Simulation summary

## KY2S3 in #164
r2SCAN+rVV10 results
net moment: 0.00 μB/formula unit

## Co3Ni3C in P31m
PBEsol results
net moment: 4.32 μB/formula unit

## Lu2Ni17 in #194
r2SCAN results
net moment: 9.00 μB/formula unit

## NaOsF8 in #129
r2SCAN results
net moment: 0.00 μB/formula unit